Computed values

compound & space group & case & theory & remark & result & experiment \\
\hline
CuNi3O4 & Cmmm & - & r2SCAN+U & - & calculated density 6.79 g cm⁻³; formation energy ΔEcp relative to the most competing phases 48 meV/atom & - \\
Sr6V5ReO18 & P4/mmm & - & r²SCAN & - & calculated density 6.02 g cm⁻³; formation energy ΔEcp relative to the most competing phases 58 meV/atom; cohesive energy Ec 6.01 eV/atom; N(EF) 0.22 per eV per atom & - \\
amorphous Bi55Zr23Ta22 oxide & - & - & r2SCAN+rVV10 & a learned potential made the glass & mass density (ρ) 7.85 g cm⁻³ & - \\
Ti3Sn2V(PO4)6 & R3 & - & r2SCAN+U & - & calculated density 3.48 g cm⁻³ & - \\
arsenic-antimony-tellurium glass (20 at.% As, 50 at.% Sb and 30 at.% Te) & - & - & r2SCAN+rVV10 & a learned potential made the glass & mass density (ρ) 5.952 g cm⁻³; E-modulus 28.8 GPa; average atomic coordination 2.89; average bond distance 2.826 angstrom; energy of formation from the elements 0.0704 eV/atom & - \\
SiPOx glass (Si:P = 86:14) & - & - & r2SCAN+rVV10 & a learned potential made the glass & mass density (ρ) 2.208 g cm⁻³; E-modulus 60.255 GPa; average number of nearest neighbors per cation 4.031; average bond distance 1.611 angstrom; energy of formation from the elements -2.846 eV/atom & - \\
Ge–Te–Se glass (50 at.% Ge, 21 at.% Te and 29 at.% Se) & - & - & r2SCAN+rVV10 & a learned potential made the glass & mass density (ρ) 5.11 g cm⁻³ & - \\
IrNiCuAl & F-43m, cubic & - & r²SCAN & - & calculated density 11.48 g cm⁻³; average distance from each atom to its closest neighbor 2.522 angstrom; a 5.824 angstrom; Ni-site bond length averaged over the 8 nearest neighbours 2.522 angstrom & - \\
zinc sulfide & P4_2/mnm, tetragonal & - & HSE & - & calculated density 3.863 g cm⁻³; average distance from each atom to its closest neighbor 2.320 angstrom; a 6.593 angstrom; c 3.854 angstrom; Zn-site bond length averaged over the 4 nearest neighbours 2.352 angstrom & ZnS (phase not stated): density 4.1 g/cm³ \\
La0.58Zr0.42Ox glass & - & - & r2SCAN+rVV10 & a learned potential made the glass & mass density (ρ) 5.92 g cm⁻³ & - \\
Sn3W2O9 & P2_13, cubic & - & r²SCAN & - & calculated density 4.84 g cm⁻³; formation energy ΔEcp relative to the most competing phases 93 meV/atom; cohesive energy Ec 5.51 eV/atom & - \\
Nb2WCr & P4/mmm, tetragonal & - & r²SCAN & - & calculated density 11 g cm⁻³ & - \\
ZnInAsSe & Pmn2_1, orthorhombic & - & r²SCAN & - & calculated density 5.41 g cm⁻³; formation energy ΔEcp relative to the most competing phases 32 meV/atom; cohesive energy Ec 2.90 eV/atom & - \\
Ge–As–Te glass (20 at.% Ge, 19 at.% As and 61 at.% Te) & - & - & r2SCAN+rVV10 & a learned potential made the glass & mass density (ρ) 5.38 g cm⁻³ & - \\
Ni7Ga & Fm-3m, cubic & - & r²SCAN & - & calculated density 9.23 g cm⁻³ & - \\
Ag2MgO2 & Ibam, orthorhombic & - & r²SCAN & - & calculated density 5.18 g cm⁻³; formation energy ΔEcp relative to the most competing phases 147 meV/atom; cohesive energy Ec 3.76 eV/atom & - \\
Dy2Cu2Ge3 & Cmcm & - & r²SCAN & - & calculated density 8.83 g cm⁻³; formation energy ΔEcp relative to the most competing phases 8 meV/atom; N(EF) 0.21 per eV per atom & - \\
CaLi4P2 & R-3m, rhombohedral & - & r²SCAN & - & calculated density 1.868 g cm⁻³; average distance from each atom to its closest neighbor 2.557 angstrom; a 4.211 angstrom; c 22.54 angstrom; average distance from the Li site to its first coordination shell 2.635 angstrom & - \\
Gd2YHO3ClF & P-3m1, trigonal & - & r2SCAN+rVV10 & - & calculated density 6.01 g cm⁻³; formation energy ΔEcp relative to the most competing phases 62 meV/atom; cohesive energy Ec 6.22 eV/atom & - \\
RuN2O2F4 & C2/m & - & optB86b-vdW & - & calculated density 3.32 g cm⁻³; formation energy ΔEcp relative to the most competing phases 219 meV/atom & - \\
B2O2S & P-1, triclinic & - & r²SCAN & - & calculated density 1.92 g cm⁻³; formation energy ΔEcp relative to the most competing phases 22 meV/atom; cohesive energy Ec 6.04 eV/atom & - \\
Cu3SI & Pnma, orthorhombic & - & r2SCAN+rVV10 & - & calculated density 6.03 g cm⁻³; formation energy ΔEcp relative to the most competing phases 78 meV/atom; cohesive energy Ec 3.52 eV/atom & - \\
rock-salt indium monoselenide & - & +2.25% (001) biaxial strain & r²SCAN & - & calculated density 6.268 g cm⁻³; longest Se bond length in the first coordination shell 2.997 angstrom & unstrained InSe (phase not stated): density 5.55 g/cm³ \\
Dy2Co2Al & Immm & - & r²SCAN & - & calculated density 8.44 g cm⁻³ & - \\
Ba6ZnSnO2 & Pmma, orthorhombic & - & GGA-PBEsol & - & calculated density 5.58 g cm⁻³; formation energy ΔEcp relative to the most competing phases 33 meV/atom; N(EF) 0.75 per eV per atom & - \\
Ti2Ni5Pd & P3m1, trigonal & - & r²SCAN & - & calculated density 8.55 g cm⁻³; formation energy ΔEcp relative to the most competing phases 41 meV/atom; cohesive energy Ec 5.05 eV/atom; N(EF) 0.18 per eV per atom & - \\
Cu2ZnO2 & Pna2_1, orthorhombic & - & r²SCAN & - & calculated density 6.19 g cm⁻³; formation energy ΔEcp relative to the most competing phases 84 meV/atom; cohesive energy Ec 3.87 eV/atom & - \\
scandium(III) selenide & C2/m, monoclinic & - & r²SCAN & - & calculated density 4.489 g cm⁻³; average distance from each atom to its closest neighbor 2.689 angstrom; a 6.670 angstrom; lattice constant b 11.54 angstrom; c 6.666 angstrom; lattice angle β of the conventional cell 109.5 ° & Sc2Se3 (Sc2S3 type, orthorhombic, Fddd): density 4.55 g/cm³ (298 K) \\
CdY2Ag & Fm-3m, cubic & - & r²SCAN & - & calculated density 6.621 g cm⁻³; average distance from each atom to its closest neighbor 3.189 angstrom; a 7.364 angstrom; Cd-site bond length averaged over the 8 nearest neighbours 3.189 angstrom & - \\
Co7Pd24As & Pm-3m, cubic & - & r²SCAN & - & calculated density 11.01 g cm⁻³; formation energy ΔEcp relative to the most competing phases 53 meV/atom; cohesive energy Ec 4.22 eV/atom; N(EF) 0.84 per eV per atom & - \\
Ag3CdGa2Te6 & Pm & - & OFR2 & - & calculated density 6.06 g cm⁻³; N(EF) 0.32 per eV per atom & - \\
germanium selenide & Cmcm, orthorhombic & - & r2SCAN+D4 & - & calculated density 4.74 g cm⁻³; N(EF) 0.072 per eV per atom & GeSe (orthorhombic, Pnma): density 5.6 g/cm³ (298 K) \\